DFT results

| Crystal | Symmetry | System | Functional | Remark | Result |
|---|---|---|---|---|---|
| CaNi$_4$SbP$_2$ | P4/mmm, #123 | - | r2SCAN | - | P-site V$_{zz}$ 6.66 ×10²¹ V/m²; electric field gradient asymmetry η at the phosphorus nucleus 0.00 |
| Na$_2$NiV$_2$O$_4$F$_6$·2H$_2$O | P2$_1$/c, #14 | - | r2SCAN+U | - | H 1s orbital occupancy per atom 0.3; occupied H 1s band center relative to the valence band maximum -7.22 eV; F 2p orbital occupancy per atom 5.6; occupied F 2p band center relative to the valence band maximum -3.46 eV |
| Ta$_2$NbBe$_9$ | R$\bar{3}$m, #166 | - | r2SCAN | - | reflectance trough wavelength 460 nm; reflectance R(λ$_{dip}$) 47 % |
| La$_4$CmN$_5$ | I4, #79 | - | r2SCAN shifted to the HSE06 gap | - | ordinary-ray index of refraction at a wavelength of 589 nm 3.38; index of refraction for c-polarized light (589 nm) 3.19 |
| Rb$_3$Pr$_3$ZrS$_8$ | R$\bar{3}$m, #166 | - | r2SCAN+rVV10 | 4f levels left out | calculated energy band gap 2.1 eV |
| HfZrO4 | Pc | Sc on Hf's site next to Si on Hf's site, an ordered alloy | HSE06 | some electrons of Sc_Hf–Si_Hf(-3) may be the host's own; shallow levels aren't counted | lowest stable charge state -3 e |
| Cu$_4$TiSe$_4$ | I$\bar{4}$2m, #121 | hole carriers | HSE06 with spin–orbit coupling | - | maximum PF/τ at 300 K 16 ×10¹⁰ W/(m K² s); maximum PF/τ at 600 K 41 ×10¹⁰ W/(m K² s); maximum PF/τ at 900 K 56 ×10¹⁰ W/(m K² s) |
| Ba$_2$PbB$_6$O$_{12}$ | R$\bar{3}$, #148 | - | r2SCAN | - | m$_e$* (DOS) 3.6 m₀; CB effective density of states at 300 K 1.7e+20 cm⁻³; spacing of the two lowest CBs 0.53 eV; hole effective mass 2.7 m₀; m$_h$* (DOS) 2.5 m₀; effective valence band density of states (300 K) 9.8e+19 cm⁻³ |
| La3RhAu | Cmcm | - | TM | doubtful: it includes the strain energy of another functional's geometry | E$_{form}$ -0.5 eV per atom |
| Cu$_6$Sn$_5$(110) on a VTc(100) substrate | - | - | r2SCAN+rVV10 | - | work of interfacial separation 3.63 J m-2; shortest interatomic distance across the interface 2.53 Å; contact potential difference Φ(Cu$_6$Sn$_5$) − Φ(VTc) 0.51 eV |
| Sc$_6$MgNi$_2$ (101) surface | Immm, #71 | no spin | r2SCAN | - | work function 3.6 eV |
| Th$_2$Np$_2$N$_7$ | Fd$\bar{3}$m, #227 | - | r2SCAN | - | E$_{form}$ -1.6 eV per atom |